When orthorhombic BaMnSe4Sn2 [Cmcm] is calculated with r2SCAN+rVV10, the largest spin moment within a sphere is 4.16 μB.

We ran DFT (r2SCAN) on tetragonal BaCa2SrZn [P4/mmm] and found that its elastic constant (C11) is 32.1 GPa, its elastic constant (C12) is 10.3 GPa, its elastic constant (C13) is 9.3 GPa, its elastic constant (C33) is 32.7 GPa, its elastic constant (C44) is 8.5 GPa and its elastic constant (C66) is 9.5 GPa.

When Pd3Sn2P [Cmc21] is calculated with DFT (r2SCAN), the resistivity times mean free path along worst axis is 22.8 ×10⁻¹⁶ Ω m².

We ran r2SCAN+rVV10 on monoclinic Ag5Se7Sn2 [C2] and found that its band centre from the Fermi level (filled shells, Se 4p) is -2.85 eV.

When trigonal Ac3Ni2O9Sc [P-3m1] is calculated with hybrid DFT (HSE06), the sizes of the largest moments within atomic spheres (Ni) is 1.15 μB and the sizes of the largest moments within atomic spheres (O) is 0.15 μB.

We ran DFT (r2SCAN) on TiAg2Zn4 [Cmmm] and found that its permittivity at 633 nm (ε1) is -7.6 and its permittivity at 633 nm (ε2) is 35.

When a film of C2/c ZnSiO3(110) on Fm-3m HfO2(111) is calculated with r2SCAN+rVV10 with HSE06 band edges, the valence offset (film less substrate) is -1.22 eV and the conduction offset (film less substrate) is -1.10 eV.

When rhombohedral MgN2Zr [R-3m] is calculated with DFT (r2SCAN), the mean electron effective mass is 0.39 m_e.

We ran DFT (r2SCAN) on tetragonal Er2Mg3Ru [P4/mmm] and found that its plasma energy is 4.9 eV, its root mean square Fermi speed is 0.73 ×10⁶ m/s, its states of both spins at Fermi level is 0.40 per eV per atom, its electron phonon coupling lambda is 0.22, its transport electron phonon coupling is 0.20 and its phonon energy below which half of the transport coupling lies is 18 meV.

We ran DFT (r2SCAN) on monoclinic AsRbS2 [Cc] and found that its formation energy is -0.78 eV/atom.

When hexagonal Pd6SnTe2 [P-62m] is calculated with SOGGA (remark: doubtful: it includes the strain energy of another functional's geometry), the formation energy is -0.39 eV/atom.

When tetragonal Bi2O7Sm6 [P-4m2] is calculated with r2SCAN+rVV10, the volume is 19.7 Å³/atom.